Computed values

ScOCl (Pmmn), temperature: 600, doping: 21; scattering in proportion to the density of states in r2SCAN with spin-orbit coupling; thermopower at 600 K for electron doping of 10²¹ cm⁻³ in the DOS scattering model -106 uV/K; p-type Seebeck coefficient S (p = 10²¹ cm⁻³, T = 600 K, τ⁻¹ ∝ DOS) 125 uV/K
Ag₃NbS₄ (P4̄3m), temperature: 600, bands: hse06, doping: 21; Boltzmann transport with scattering in proportion to the density of states (r2SCAN's bands fitted to HSE06's, with spin-orbit coupling); thermopower at 600 K for electron doping of 10²¹ cm⁻³ in the DOS scattering model -83 uV/K; p-type Seebeck coefficient S (p = 10²¹ cm⁻³, T = 600 K, τ⁻¹ ∝ DOS) 88 uV/K
titanium triselenide (TiSe₃) (Cmcm), temperature: 600, doping: 21; scattering in proportion to the density of states in r2SCAN with spin-orbit coupling; thermopower at 600 K for electron doping of 10²¹ cm⁻³ in the DOS scattering model -78 uV/K; p-type Seebeck coefficient S (p = 10²¹ cm⁻³, T = 600 K, τ⁻¹ ∝ DOS) 57 uV/K
Ni2Hf2SeS3 (P3m1), temperature: 600, doping: 21; scattering in proportion to the density of states in r2SCAN with spin-orbit coupling; thermopower at 600 K for electron doping of 10²¹ cm⁻³ in the DOS scattering model -102 uV/K; p-type Seebeck coefficient S (p = 10²¹ cm⁻³, T = 600 K, τ⁻¹ ∝ DOS) -21 uV/K
KNbN2 (R-3m), temperature: 600, bands: hse06, doping: 21; Boltzmann transport with scattering in proportion to the density of states (r2SCAN's bands fitted to HSE06's, with spin-orbit coupling); thermopower at 600 K for electron doping of 10²¹ cm⁻³ in the DOS scattering model -40 uV/K; p-type Seebeck coefficient S (p = 10²¹ cm⁻³, T = 600 K, τ⁻¹ ∝ DOS) 9 uV/K
KSe (Immm), temperature: 600, doping: 21; scattering in proportion to the density of states in r2SCAN with spin-orbit coupling; thermopower at 600 K for electron doping of 10²¹ cm⁻³ in the DOS scattering model -95 uV/K; p-type Seebeck coefficient S (p = 10²¹ cm⁻³, T = 600 K, τ⁻¹ ∝ DOS) 38 uV/K